First-principles data

[DFT-r2SCAN] SrCuZnSi2 (space group I-4m2): average QTAIM atomic volume of Sr = 17.3 Å3, average QTAIM atomic volume of Cu = 15.7 Å3, average QTAIM atomic volume of Zn = 15.3 Å3, average QTAIM atomic volume of Si = 20.8 Å3
[perturbation theory (r2SCAN)] IGZO (space group Imma), temperature: 300, bands: hse06, carriers: electrons, doping: 19: ε_∞ used in AMSET = 4.1
[DFT-r2SCAN] La2MnAgN (space group P4/mmm): absorption cross section per unit volume of a small sphere in water from 400 to 700 nm = 24 μm²/μm³, absorption cross section per unit volume of a small sphere in water from 700 to 1350 nm = 8.8 μm²/μm³
[r2SCAN+rVV10] cadmium monosulfide (space group P63mc), at 300 K: size of cubic forces relative to harmonic forces in per cent for classical thermal motion = 24, percent of heat-carrying phonon scattering due to four-phonon processes = 35, percentage of lattice thermal conductivity from wave-like tunnelling = 1
[DFT-r2SCAN] Mo3Mn3B8 (space group Pmm2): maximum spin moment within an atomic sphere = 2.48 μB
[SevenNet-0 (machine-learned potential)] ordered In0.875Ga0.125As0.125Sb0.875 (space group P1), V_In[0] (site 1 of 7), 48-atom cell, from the pure elements: ΔE_f = 1.22 eV
[r2SCAN+rVV10] CuGaS2(103) [I-42d] covered by LiBr(110) [Fm-3m], coincidence cell 4: work of interfacial separation = 0.491 J m-2, d_min (film–substrate) = 2.37 angstrom, interfacial dipole energy = -1.94 eV
[r2SCAN+rVV10] CoPd2Pt2Ni4 (space group Imm2): magnetization M = 0.75 Bohr magnetons per atom
[DFT-r2SCAN] SrPdF4 (space group I4/mcm): 11 component of the elastic stiffness tensor in Voigt notation = 89.5 GPa, 12 component of the elastic stiffness tensor in Voigt notation = 63.8 GPa, 13 component of the elastic stiffness tensor in Voigt notation = 59.7 GPa, 33 component of the elastic stiffness tensor in Voigt notation = 118 GPa, 44 component of the elastic stiffness tensor in Voigt notation = 28.1 GPa, 66 component of the elastic stiffness tensor in Voigt notation = 33.1 GPa
[r2SCAN+rVV10] MgHgSe2 (space group P3m1): electron band mass = 0.10 m_0
[r2SCAN with spin–orbit coupling] PbZrO4 (space group I41/a), electrons: Seebeck coefficient (1e+18 cm⁻³ doping, 900 K) = -538 μV/K, Seebeck coefficient (1e+19 cm⁻³ doping, 900 K) = -342 μV/K, Seebeck coefficient (1e+20 cm⁻³ doping, 900 K) = -164 μV/K
[DFT-r2SCAN] tetragonal double perovskite barium holmium tantalate: principal EFG component V_zz at the Ba site = -2.23 ×10²¹ V/m², asymmetry parameter of the electric field gradient at Ba = 0.00, magnitude of the Ba quadrupole coupling constant = 12.7 MHz, highest ν_NQR(Ba) = 6.37 MHz, principal EFG component V_zz at the Ta site = 0.194 ×10²¹ V/m², asymmetry parameter of the electric field gradient at Ta = 0.00
[DFT-r2SCAN] MnRuPtZn (space group F-43m): maximum spin moment within an atomic sphere = 3.64 μB
[DFT-r2SCAN] NiSn (space group P213), no spin: heat of formation = 0.05 eV per atom [experiment: NiSn (phase not stated): formation enthalpy -62.7 kJ/mol, or -0.325 eV/atom (298 K)]
[HSE06 with spin–orbit coupling] SrSiN2 (space group P21/c), electrons: Seebeck coefficient (1e+18 cm⁻³ doping, 600 K) = -493 μV/K, Seebeck coefficient (1e+19 cm⁻³ doping, 600 K) = -300 μV/K, Seebeck coefficient (1e+20 cm⁻³ doping, 600 K) = -147 μV/K, Seebeck coefficient (1e+21 cm⁻³ doping, 600 K) = -81 μV/K
[DFT-r2SCAN] magnesium fluorotitanate (space group R-3): Mg c-axis RMS displacement at 298 K = 0.084 angstrom, u_rms of Mg perpendicular to c at 298 K = 0.086 angstrom, Ti c-axis RMS displacement at 298 K = 0.076 angstrom, u_rms of Ti perpendicular to c at 298 K = 0.078 angstrom, F c-axis RMS displacement at 298 K = 0.121 angstrom, u_rms of F perpendicular to c at 298 K = 0.118 angstrom
[r2SCAN with HSE06's shift] a-Ge0.35Sb0.31Se0.25S0.09 (remark: a learned potential made the glass): refractive index at 1550 nm = 4.348
[r2SCAN+rVV10] Ba3SeS2 (space group C2/c): bulk modulus K = 44 GPa
[r2SCAN+U] Sr2MnMoO6 (space group P21/c): mean local plus induced spin moment per Mn atom = 5 μB
[DFT-r2SCAN] Ca3PtGa3Si2 (space group P-62m): density of states at the Fermi energy including spin-orbit interaction = 0.28 per eV per atom
[sX-LDA] ordered Sr0.5Ca0.5AgO2 (space group C2/c): theoretical VBM–CBM gap = 1.51 eV
[DFT-PBEsol] HfTa3CN3 (space group P3m1): theoretical VBM–CBM gap = 0.00 eV
[DFT-r2SCAN] PtAlRhO6 (space group P-31c): volume = 9.8 A^3/atom
[DFT-HSE06] RhNiP (space group F-43m), on the lattice of CuNiP: magnetization M = 0.00 Bohr magnetons per atom
[DFT-r2SCAN] Fe2Pd8As (space group C2/m): volume = 14.7 A^3/atom
[DFT-r2SCAN] Sc8RhGa2 (space group C2/m): principal EFG component V_zz at the Rh site = 7.95 ×10²¹ V/m², asymmetry parameter of the electric field gradient at Rh = 0.71, principal EFG component V_zz at the Ga site = -2.98 ×10²¹ V/m², asymmetry parameter of the electric field gradient at Ga = 0.85, magnitude of the Ga quadrupole coupling constant = 12.3 MHz, highest ν_NQR(Ga) = 6.85 MHz
[DFT-r2SCAN] LaRh2Al2 (space group P4/nmm) (remark: metallic, and in good metals electrons carry most of the heat): Pugh's ductility index (B/G) = 3.43, P-wave velocity V_P = 4.86 km s⁻¹, transverse acoustic velocity = 2.23 km s⁻¹, mean sound speed = 2.51 km s⁻¹, Debye temperature θ_D = 281 K, minimum phonon thermal conductivity = 0.73 W/(m·K)
[r2SCAN+U] MgPuF6 (space group C2/m): volume = 16.8 A^3/atom
[r2SCAN-L] WPt5 (space group Cmmm): near-Fermi-level density of states (DOS, window half-width ≈ 0.2 eV) = 0.903 states/eV per atom
[r2SCAN with spin–orbit coupling] Cr2FeIr (space group Immm): iron orbital moment m_orb for S ∥ a = 0.072 μB, orbital moment μ_L of Cr for b-axis magnetisation = 0.020 μB, orbital moment μ_L of Fe for b-axis magnetisation = 0.062 μB
[DFT-r2SCAN] CoTi4S8 (space group C2/m) (remark: the magnetic order is undecided): largest atomic magnetic moment = 1.83 μB, magnetization = 0.07 T, abs((N_↑ − N_↓)/(N_↑ + N_↓)) at E_F = 30 %, FM stabilisation energy against the most favourable competing order = 7 meV per magnetic atom
[DFT-r2SCAN] LiSrRuF6 (space group P312): magnetization M = 0.11 Bohr magnetons per atom